Pu₂TlI₆ in #162 / r2SCAN+U / sizes of spin moments (with spin-orbit coupling, Pu) 5.15 μB / net spin moment (with spin-orbit coupling) 10.72 μB per formula unit